When C₁₀H₇BrN₂ (space group P2₁/c) is calculated with r2SCAN+rVV10, the electron DOS mass m_de is 2.8 mₑ, the effective DOS N_c (T = 300 K) is 1.1e+20 cm⁻³, the energy offset of the second conduction band from the first is 0.02 eV, the hole effective mass is 20 mₑ, the hole density-of-states effective mass is 13 mₑ and the effective density of states in the valence band at room temperature is 1.1e+21 cm⁻³. We ran r²SCAN on MnRh₅Al₄ intermetallic (space group P4/mmm) and found that its imaginary part of the interband dielectric function at 0.5 eV is 31, its imaginary part of the interband dielectric function at 0.75 eV is 30, its imaginary part of the interband dielectric function at 1 eV is 30, its imaginary part of the interband dielectric function at 1.25 eV is 26, its imaginary part of the interband dielectric function at 1.5 eV is 23 and its imaginary part of the interband dielectric function at 2 eV is 20. When Na2RuNbO6 (space group P21/c) is calculated with r²SCAN, the average Bader charge of Na is 0.89 e, the average Bader charge of Ru is 2.20 e, the average Bader charge of Nb is 2.85 e and the average Bader charge of O is -1.14 e. When the bismuth copper tin sulfide BiCuSnS₄ (space group Imma) is calculated with r²SCAN, the reflectance at a wavelength of 450 nm is 38 %, the reflectance at a wavelength of 550 nm is 32 %, the reflectance at a wavelength of 633 nm is 29 % and the reflectance at a wavelength of 650 nm is 29 %. We ran r²SCAN on the calcium platinum germanide Ca₂Pt₆Ge₃ (space group P-62m) and found that its width of the hyperbolic region is 0.00 eV and its ⟨ε_2^inter⟩ (800–2500 nm) is 33. We ran r²SCAN on V₂Ni₆Pd intermetallic (space group C2/m) and found that its E_f is -0.16 eV per atom. When electrons in the conduction band of sodium rhodium hydride Na₃RhH₆ (space group Pnma) is calculated with HSE06 + spin-orbit coupling, the S (300 K, doping 1e+18 cm⁻³) is -500 uV/K, the S (300 K, doping 1e+19 cm⁻³) is -304 uV/K, the S (300 K, doping 1e+20 cm⁻³) is -128 uV/K and the S (300 K, doping 1e+21 cm⁻³) is -36 uV/K. When C₁₂H₁₄N₂O₂S₄ (space group P2₁/c) is calculated with r2SCAN+rVV10, the energy spacing of the two uppermost valence bands is 0.00 eV.